Simulation summary

trigonal ordered Si0.5Sn0.5 in #156 was studied in HSE06, where its crystal density equals 4.497 g/cm^3, its average nearest-neighbor distance equals 2.600 Å, its a-axis lattice constant equals 4.243 Å, its unit cell dimension c equals 17.38 Å and its average of the 4 shortest interatomic distances from the Sn site equals 2.601 Å.
tetragonal YCuAuGa2 in #129 was studied in r2SCAN, where its ρλ product along the least favorable axis equals 13.7 ×10⁻¹⁶ Ω m².
Within r2SCAN, rhombohedral Mg2CoZn3 in #166 is found to have a log-log slope of magnetic moment versus volume of 2.09 and a hydrostatic bulk modulus of 76.7 GPa.
monoclinic Sr2GdOsO6 in #14 was studied in r2SCAN, where its effective hole mass along a direction tilted 7° from the normal to the a–b plane equals 1.9 m0, its b-axis hole effective mass equals 3.7 m0 and its hole effective mass mh* at 7° from [100] equals 3.9 m0.
Within mBEEF, the (110) surface of cubic Mg3Pr in #225 (5.2 Å film) (remark: doubtful: it includes the strain energy of another functional's geometry) is found to have a specific surface energy of 0.7 J/m².
Within HSE06 + SOC, electrons as charge carriers in trigonal Y2O2(CN2) in #164 is found to have a maximum PF/τ at 600 K with a Seebeck coefficient of at least 100 μV/K in magnitude of 11 ×10¹⁰ W/(m K² s).
CoRu5Sn6 in C2/m (-1.2% biaxial strain in the (001) plane) was studied in r2SCAN, where its density of electronic states g(E) within roughly 0.4 eV on either side of the Fermi level equals 0.632 states/eV per atom, its spin polarization P close to the Fermi level equals -33.21 % and its highest spin moment of any atom equals 1.884 μ_B.
Within r2SCAN+rVV10, I4/mmm ZrAl3(001) on P4/nmm ThOTe(001) (remark: this method failed a lab check: work of separation) is found to have a work per unit area to separate the interface into two free surfaces of 0.95 J/m².